First-principles data

Crystal & Space group & Theory & Volume of the conventional unit cell [Å³] & Number of formula units Z \\
\hline
Ra2SrI6 & P-3m1 & r²SCAN+rVV10 & 424.5 & 1 \\